DFT results

formula & symmetry & theory & result \\
\hline
La$_{2}$NiSb$_{2}$ & No. 194 & r2SCAN+rVV10 & formation energy relative to the convex hull 45 meV atom⁻¹; energy of cohesion 4.96 eV atom⁻¹; DOS at the Fermi level 0.16 per eV per atom; bare Sommerfeld coefficient 1.90 mJ/(mol K²); theoretical density 6.93 g/cm³; ΔE$_{f}$ with SOC -1.173 eV atom⁻¹ \\
Ca$_{3}$ZnCoO$_{6}$ & No. 15 & r2SCAN+U & phonon contribution to the entropy (T = 50 K) 8 J/(mol K); phonon contribution to the entropy (T = 100 K) 43 J/(mol K); phonon contribution to the entropy (T = 200 K) 134 J/(mol K); phonon contribution to the entropy (T = 298 K) 213 J/(mol K); phonon contribution to the entropy (T = 600 K) 383 J/(mol K); phonon contribution to the entropy (T = 1000 K) 517 J/(mol K) \\